Compound & Space group & Case & Method & Remark & Result \\
\hline
C12H15NO5S & P21 & - & r2SCAN+rVV10 & - & number of 2p electrons per nitrogen atom in filled states 3.9; occupied N 2p band centre relative to the VBM -5.23 eV; number of 3p electrons per sulfur atom in filled states 1.4; occupied S 3p band centre relative to the VBM -6.99 eV \\
tetragonal HfMg$_3$Y$_2$ & P4/mmm, #123 & - & DFT (PBEsol) & - & average volume per atom 24.4 Å³ per atom \\
monoclinic Ba$_5$I$_3$P$_5$ & C2/m, #12 & - & r2SCAN+rVV10 & - & unscreened Drude plasma frequency ħω_p 1.26 eV; smallest principal value of unscreened ħω_p 0.03 eV; lowest plasmon frequency 0.88 eV; interband absorption onset energy 2.85 eV; above-plasmon transparency window width 1.98 eV; solar absorptivity of the opaque material 78 % \\
monoclinic C$_4$H$_{14}$CoN$_2$O$_6$P$_2$ & C2/c, #15 & - & r2SCAN+rVV10 & - & magnetic moment 0.00 μB per atom \\
trigonal ordered Sc$_{0.25}$Al$_{0.75}$N & P3m1, #156 & under biaxial strain of +1% in the (0001) plane & vdW-DF2 & - & energy relative to the unstrained structure 2.427 meV atom⁻¹; average in-plane stress (tensile positive) 3.323 GPa \\
monoclinic Ca$_4$PtZn & C2/c, #15 & - & DFT (r2SCAN) & elastically unstable & density ρ 3.90 g/cm3 \\
cubic PtSiSr(1 1 0) slab & P2$_1$3, #198 & - & DFT (r2SCAN) & - & E$_{vac}$ − E$_F$ 2.44 eV \\
monoclinic FOTi & P2/m, #10 & - & r2SCAN+U & - & V$_{zz}$ at the Ti nucleus 7.83 ×10²¹ V/m²; EFG asymmetry parameter η at the Ti site 0.63; abs(C$_Q$) for Ti 46.8 MHz; highest Ti NQR frequency 9.61 MHz; V$_{zz}$ at the O nucleus -3.52 ×10²¹ V/m²; EFG asymmetry parameter η at the O site 0.01 \\
HfNiIrAl & F-43m & (100) surface, ending in NiIr over HfAl & DFT (r2SCAN) & - & E$_{vac}$ − E$_F$ 4.50 eV \\
rhombohedral Br$_8$LiSc$_3$ & R$\bar{3}$m, #166 & Li vacancy migration, path: the easiest that leads in all three directions & r2SCAN+rVV10 on a learned potential's paths & - & energy barrier to migration in three dimensions using only the diffusing ion's own sites 0.62 eV \\
monoclinic Ni$_2$Pt$_2$Zn$_3$ & C2/m, #12 & - & DFT (r2SCAN) & - & ratio of absorption cross-section to particle volume for a small sphere suspended in water at wavelengths of 400 to 700 nm 20 μm²/μm³; ratio of absorption cross-section to particle volume for a small sphere suspended in water at wavelengths of 700 to 1350 nm 4.7 μm²/μm³ \\
tetragonal MnW$_4$ & I4/m, #87 & - & DFT (r2SCAN) & - & number of 5d electrons per tungsten atom in filled states 5.0; occupied W 5d band center relative to the Fermi level -2.82 eV; number of 3d electrons per manganese atom in filled states 5.6; occupied Mn 3d band center relative to the Fermi level -2.42 eV \\
Bi2O2(C4O4) & C2/m & - & r2SCAN+rVV10 & without LO-TO splitting & top zone-centre optical mode 1812 cm⁻¹ \\
BiMgO2F & P4mm & at 600 K & r2SCAN+rVV10 & - & median v$_g$ of heat-carrying phonons along the κ$_{max}$ direction 2.2 km/s; κ-weighted median phonon lifetime for transport along the most conductive direction 6.3 ps \\
HfRu2Si2 & I4/mmm & - & PET-OMAD-S (machine-learned potential) & without LO-TO splitting & top zone-centre optical mode 506 cm⁻¹ \\
a-Ge$_{42}$Sb$_{27}$Te$_{31}$ & - & - & r2SCAN+rVV10 & a learned potential made the glass; this method failed its lab check; its conductivities tend to be low & vibrational thermal conductivity at 100 K in the Allen–Feldman model 0.156 W/m·K; vibrational thermal conductivity at 150 K in the Allen–Feldman model 0.164 W/m·K; vibrational thermal conductivity at 200 K in the Allen–Feldman model 0.167 W/m·K; vibrational thermal conductivity at 250 K in the Allen–Feldman model 0.168 W/m·K; vibrational thermal conductivity at 400 K in the Allen–Feldman model 0.170 W/m·K; vibrational thermal conductivity at 500 K in the Allen–Feldman model 0.170 W/m·K \\
orthorhombic Mg$_5$MoRh$_6$ & Immm, #71 & - & DFT (r2SCAN) & - & imaginary part of the interband dielectric function at 0.5 eV 75; imaginary part of the interband dielectric function at 0.75 eV 40; imaginary part of the interband dielectric function at 1 eV 35; imaginary part of the interband dielectric function at 1.25 eV 29; imaginary part of the interband dielectric function at 1.5 eV 26; imaginary part of the interband dielectric function at 2 eV 28 \\
MgHgS2 & P3m1 & - & DFT (r2SCAN) & - & harmonic average of the effective mass of holes over crystal directions 0.390 mₑ; energy relative to the P$\bar{4}$m2 phase 3.66 meV atom⁻¹ \\
tetragonal PbSeSn$_4$Te$_4$ & I4mm, #107 & - & N12 & doubtful: the gap is so narrow that the bands may be inverted & harmonic average of the effective mass of holes over crystal directions 0.134 mₑ \\
orthorhombic Mg$_3$Na$_2$Pb$_2$ & Pmma, #51 & - & DFT (r2SCAN) & - & enthalpy of formation -0.14 eV/atom \\
orthorhombic AgAl$_5$PtSr & Imm2, #44 & - & DFT (r2SCAN) & - & DOS at E$_F$ 0.26 per eV per atom \\
cubic Cr$_4$MnTe$_8$Zn & F$\bar{4}$3m, #216 & - & r2SCAN + spin-orbit coupling & - & spin magnetisation 0.53 T \\
tetragonal Cu$_6$Si$_2$Sr & P4/mmm, #123 & - & DFT (r2SCAN) & - & imaginary part of the interband dielectric function at 0.5 eV 39; imaginary part of the interband dielectric function at 0.75 eV 53; imaginary part of the interband dielectric function at 1 eV 37; imaginary part of the interband dielectric function at 1.25 eV 26; imaginary part of the interband dielectric function at 1.5 eV 18; imaginary part of the interband dielectric function at 2 eV 13 \\
tetragonal Al$_2$GeN$_4$Zn & I$\bar{4}$2m, #121 & Ni on the Zn site (NiZn) & hybrid DFT (HSE06) & - & charge-state transition level (+/0) referenced to the VBM 0.93 eV; donor ionization energy (+/0) 3.30 eV; acceptor ionization energy (0/-) 3.49 eV; charge-state transition level (0/-) under the CBM 0.74 eV \\
Ca2Te2O7 & Cm & - & DFT (r2SCAN) & - & effective mass of electrons 1.40 mₑ \\
triclinic F$_8$O$_2$V$_2$Zn & P$\bar{1}$, #2 & - & r2SCAN+rVV10 & - & average vibrational frequency of the zinc atoms 182 cm⁻¹; average vibrational frequency of the vanadium atoms 393 cm⁻¹; average vibrational frequency of the oxygen atoms 447 cm⁻¹; average vibrational frequency of the fluorine atoms 320 cm⁻¹ \\
monoclinic CrNa$_2$Se$_4$Ti & P2/m, #10 & - & DFT (r2SCAN) & - & lattice parameter a 6.590 Å; unit-cell edge length b 3.777 Å; c 7.121 Å; density ρ 4.541 g/cm3; mean nearest-neighbour distance 2.683 Å; β (conventional cell) 107.7 deg \\
cubic Pd$_{17}$Se$_{15}$ & Pm$\bar{3}$m, #221 & - & DFT (r2SCAN) & - & mean force-constant self-term for Pd 122 N/m; mean force-constant self-term for Se 153 N/m \\
WHfTaC3 & Imm2 & - & PET-OMAD-S (machine-learned potential) & - & average volume per atom 11.0 Å³ per atom \\
wurtzite OZn & P6$_3$mc, #186 & N-S pair (NO–SO) & hybrid DFT (HSE06) & N_O–S_O can rearrange into a lower defect & total magnetic moment in charge state +3 0 μB; total magnetic moment in charge state +2 1 μB; total magnetic moment in charge state +1 0 μB; total magnetic moment in charge state 0 1 μB; total magnetic moment in charge state -1 0 μB \\
orthorhombic Al$_5$Mn$_6$V & Immm, #71 & - & DFT (r2SCAN) & - & orbital-resolved DOS at E$_F$ for V 3d (eV⁻¹ per V atom) 0.46; orbital-resolved DOS at E$_F$ for Mn 3d (eV⁻¹ per Mn atom) 0.70; orbital-resolved DOS at E$_F$ for Al 3p (eV⁻¹ per Al atom) 0.19 \\
ZrNiAuAl & P63mc & - & DFT (r2SCAN) & - & ħω_p 3.03 eV; root-mean-square Fermi velocity 3.51 ×10⁵ m/s; interconnect figure of merit ρλ 21.7 ×10⁻¹⁶ Ω m²; lowest Drude plasma frequency 2.28 eV; largest principal plasma frequency 3.34 eV; ρ × λ (best axis) 19.0 ×10⁻¹⁶ Ω m² \\